Calculated properties

Formula	Symmetry	System	Functional	Remark	Result	experiment
Nb7B4C4	Immm, no. 71	-	DFT-r2SCAN	-	rms displacement of C along the a axis at 298 K 0.058 Å; root-mean-square displacement of carbon atoms along b at 298 K 0.058 Å; rms displacement of C along c at 298 K 0.057 Å	-
Pb2TiLiO6	R3, no. 146	-3% uniaxial strain along [1-100]	DFT-HSE06	-	near-Fermi-level density of states (DOS, window half-width ≈ 0.2 eV) 0.185 states/eV per atom	-
IrTi3N	Pm-3m, no. 221	-	DFT-r2SCAN	-	d_NN(Ti–N) 2.03 Å; d_NN(Ti–Ir) 2.88 Å	-
Fm-3m Xe(100) on I-42d ZnSnAs2(110), fit 4	-	-	r2SCAN+rVV10	-	W_sep 0.124 J m-2; shortest film–substrate distance 3.93 Å; potential step due to the interface dipole -0.151 eV	-
half-Heusler TiPtSn	F-43m	at 600 K	DFT-r2SCAN	-	median mean free path of heat carriers 62 nm; median group velocity of heat-carrying phonons 2.4 km s⁻¹; median relaxation time τ of the heat carriers 22 ps	-
bcc vanadium(110) deposited on α-Mg3Sb2(0001)	-	-	r2SCAN+rVV10 with HSE06 band edges	this method failed a lab check: a barrier's change between two metals on one substrate	n-type Schottky barrier -0.288 eV; p-type Schottky barrier 0.806 eV	-
mitrofanovite Pt3Te4	R-3m	-	r2SCAN+rVV10	-	lowest zone-center optical phonon frequency (negative if imaginary) 37.13 cm⁻¹	-
RbFeCrF6	C2	-	DFT-HSE06	-	calculated band gap E_g 3.51 eV	-
V2ScK3O8	P-3m1, no. 164	-	DFT-r2SCAN	-	shear modulus 34 GPa; elastic modulus 84 GPa	-
Y13Gd3O24	P1, no. 1	-	DFT-r2SCAN	-	crystallographic density D_x 5.54 g/cm3; decomposition energy ΔE_d (compound minus competing phases) 1 meV per atom; cohesive energy (E_coh) 7.19 eV/atom	-
InSm2Te(010)	Cmcm, no. 63	-	r2SCAN+rVV10	-	work function φ 3.48 eV	-
W6TaTi2	C2/m, no. 12	-	MS2	doubtful: it includes the strain energy of another functional's geometry	ΔE_f -0.05 eV/atom	-
hexagonal lanthanum oxide	P-3m1, no. 164	-1% uniaxial strain along [1-100]	DD-RSH-CAM	-	calculated band gap E_g 6.33 eV	unstrained La2O3 (P-3m1): band gap = 6.0 eV (approximate)
GaYCa2O	P4/mmm, no. 123	-	DFT-r2SCAN	-	maximum ρλ over the transport axes 590 ×10⁻¹⁶ Ω m²	-
SiTeS	P21/c, no. 14	mobile holes (h⁺)	r2SCAN+SOC	-	maximum power factor divided by relaxation time at room temperature 13 ×10¹⁰ W/(m K² s); maximum power factor divided by relaxation time at 600 K 19 ×10¹⁰ W/(m K² s); maximum power factor divided by relaxation time at 900 K 22 ×10¹⁰ W/(m K² s)	-
ZnRu2Hf	P4/mmm, no. 123	-	DFT-r2SCAN	-	volume 15.1 Å3/atom	-
α-quartz silica	P3221, no. 154	V_O-F_O pair	PBE0	-	E(1+/0) - E_VBM 5.40 eV; E(0/1−) - E_VBM 5.76 eV	-
CsCl-type iron monosilicide	-	+1% biaxial strain in the (001) plane	DFT-PBEsol	-	volume 10.3 Å3/atom	-
Pb3Zr5S(0001)	P63/mcm, no. 193	top layer ZrS (out of Zr2S), then Zr3Pb3	DFT-r2SCAN	-	work function φ 3.62 eV	-
Mg2Cd4STe5	P3m1, no. 156	-	DFT-PBEsol	without LO-TO splitting	highest optical phonon frequency at Γ 289 cm⁻¹	-
Au4Ba3Si4	C2/m, no. 12	-	DFT-r2SCAN	-	Fermi-level density of states 0.49 per eV per atom	-
Rh2MgY2	Immm, no. 71	-	DFT-r2SCAN	-	elastic constant C44 23.1 GPa; elastic constant C55 36.4 GPa; elastic constant C66 23.6 GPa	-
Ir3RuFe4	I4/mmm, no. 139	-	r2SCAN+SOC	-	MAE density 1.62 MJ/m³; magnetic anisotropy energy (MAE) 0.27 meV per magnetic atom	-
InMoO4	Cmmm	(100) surface, ending in O over InMoO2	r2SCAN+U	-	Δz of surface O (positive away from the slab center) 0.08 Å	-